Crystal  Symmetry  Functional  Formation enthalpy [eV per atom]
monoclinic AlGa<sub>3</sub>S<sub>4</sub>I<sub>4</sub>  Cm, monoclinic  DFT-LDA  -0.87
cubic intermetallic U<sub>3</sub>Cu<sub>3</sub>Sn<sub>4</sub>  I-43d, cubic  DFT (r2SCAN)  -0.25
tetragonal copper indium aluminum sulfide (Cu<sub>2</sub>InAlS<sub>4</sub>)  I-4, tetragonal  hybrid DFT (HSE06)  -0.81
monoclinic C<sub>4</sub>H<sub>8</sub>CuF<sub>2</sub>N<sub>2</sub>O<sub>2</sub>  P2<sub>1</sub>/c, monoclinic  r2SCAN+rVV10  -0.62